Computed values

Crystal  Space group  Method  Remark  Energy relative to the ordered F$\bar{4}$3m structure [meV per atom]
MoMnAs  P-43m  DFT-LDA  doubtful: it includes the strain energy of another functional's geometry  248.3